First-principles data

r²SCAN predicts that Ta3Cu (Pm-3n) has a lowest q = 0 optical phonon frequency ν_opt (minus sign if imaginary) of 64.89 1/cm, a mean coefficient of linear thermal expansion at T = 300 K of 8.064 10⁻⁶/K, a Grüneisen parameter at 300 K of 1.918, an isobaric heat capacity at 300 K of 101.04 J/(mol K) and an entropy at 298.15 K of 162.88 J/(mol K).
PET-OMAD-S (machine-learned potential) predicts that tetragonal MgCdGe2P4 (I-4, tetragonal) has a lowest q = 0 optical phonon frequency ν_opt (minus sign if imaginary) of 70.80 1/cm, a mean coefficient of linear thermal expansion at T = 300 K of 4.654 10⁻⁶/K, a Grüneisen parameter at 300 K of 0.582, an isobaric heat capacity at 300 K of 177.04 J/(mol K) and an entropy at 298.15 K of 226.64 J/(mol K).
PBEsol gives rhombohedral Sr2SbI (R-3m, rhombohedral) a lowest q = 0 optical phonon frequency ν_opt (minus sign if imaginary) of 53.14 1/cm, a mean coefficient of linear thermal expansion at T = 300 K of 23.29 10⁻⁶/K, a Grüneisen parameter at 300 K of 1.580, an isobaric heat capacity at 300 K of 101.32 J/(mol K) and an entropy at 298.15 K of 196.04 J/(mol K).
PET-OMAD-S (machine-learned potential) predicts that cubic VCr3 (Fm-3m, cubic) has a lowest q = 0 optical phonon frequency ν_opt (minus sign if imaginary) of 277.4 1/cm, a mean coefficient of linear thermal expansion at T = 300 K of 8.139 10⁻⁶/K, a Grüneisen parameter at 300 K of 1.745, an isobaric heat capacity at 300 K of 89.72 J/(mol K) and an entropy at 298.15 K of 92.28 J/(mol K).
PET-OMAD-S (machine-learned potential) predicts that cubic TiAu2Al (Fm-3m, cubic) has a lowest q = 0 optical phonon frequency ν_opt (minus sign if imaginary) of 78.53 1/cm, a mean coefficient of linear thermal expansion at T = 300 K of 14.70 10⁻⁶/K, a Grüneisen parameter at 300 K of 2.581, an isobaric heat capacity at 300 K of 98.40 J/(mol K) and an entropy at 298.15 K of 171.44 J/(mol K).
PET-OMAD-S (machine-learned potential) predicts that tetragonal Al4PAs2Sb (I-4, tetragonal) has a lowest q = 0 optical phonon frequency ν_opt (minus sign if imaginary) of 86.67 1/cm, a mean coefficient of linear thermal expansion at T = 300 K of 3.714 10⁻⁶/K, a Grüneisen parameter at 300 K of 0.474, an isobaric heat capacity at 300 K of 176.32 J/(mol K) and an entropy at 298.15 K of 221.84 J/(mol K).
PBEsol gives Ti2In (P63/mmc) a lowest q = 0 optical phonon frequency ν_opt (minus sign if imaginary) of 48.81 1/cm, a mean coefficient of linear thermal expansion at T = 300 K of 10.61 10⁻⁶/K, a linear thermal expansivity normal to the c-axis at 300 K of 9.534 10⁻⁶/K, a c-axis coefficient of thermal expansion (CTE) at 300 K of 12.76 10⁻⁶/K, a Grüneisen parameter at 300 K of 1.634 and an isobaric heat capacity at 300 K of 74.01 J/(mol K).
r²SCAN gives orthorhombic Sc2InN3 (Immm, orthorhombic) a lowest q = 0 optical phonon frequency ν_opt (minus sign if imaginary) of 141.8 1/cm, a mean coefficient of linear thermal expansion at T = 300 K of 8.310 10⁻⁶/K, a Grüneisen parameter at 300 K of 1.841, an isobaric heat capacity at 300 K of 119.34 J/(mol K) and an entropy at 298.15 K of 110.64 J/(mol K).
PET-OMAD-S (machine-learned potential) predicts that MgY3C (Pm-3m) has a lowest q = 0 optical phonon frequency ν_opt (minus sign if imaginary) of 104.2 1/cm, a mean coefficient of linear thermal expansion at T = 300 K of 9.343 10⁻⁶/K, a Grüneisen parameter at 300 K of 1.162, an isobaric heat capacity at 300 K of 116.65 J/(mol K) and an entropy at 298.15 K of 164.35 J/(mol K).
PET-OMAD-S (machine-learned potential) gives trigonal YSc4AlN6 (P-3m1, trigonal) a lowest q = 0 optical phonon frequency ν_opt (minus sign if imaginary) of 104.4 1/cm, a mean coefficient of linear thermal expansion at T = 300 K of 8.592 10⁻⁶/K, a Grüneisen parameter at 300 K of 1.774, an isobaric heat capacity at 300 K of 233.5 J/(mol K) and an entropy at 298.15 K of 203.9 J/(mol K).
PET-OMAD-S (machine-learned potential) predicts that Ga4PAs3 (P-4m2) has a lowest q = 0 optical phonon frequency ν_opt (minus sign if imaginary) of 63.36 1/cm, a mean coefficient of linear thermal expansion at T = 300 K of 6.096 10⁻⁶/K, a Grüneisen parameter at 300 K of 0.708, an isobaric heat capacity at 300 K of 184.88 J/(mol K) and an entropy at 298.15 K of 257.44 J/(mol K).
PBEsol gives GaB2NSb2 (P3m1) a lowest q = 0 optical phonon frequency ν_opt (minus sign if imaginary) of 69.13 1/cm, a mean coefficient of linear thermal expansion at T = 300 K of 7.324 10⁻⁶/K, a linear thermal expansivity normal to the c-axis at 300 K of 8.641 10⁻⁶/K, a c-axis coefficient of thermal expansion (CTE) at 300 K of 4.690 10⁻⁶/K, a Grüneisen parameter at 300 K of 1.154 and an isobaric heat capacity at 300 K of 115.74 J/(mol K).